Computed values

calcium gallium nitride (CaGaN) (P4/nmm) | HSE06 with spin–orbit coupling | undoped Seebeck coefficient at 300 K: -3 μV/K | undoped Seebeck coefficient at 600 K: -8 μV/K | undoped Seebeck coefficient at 900 K: -12 μV/K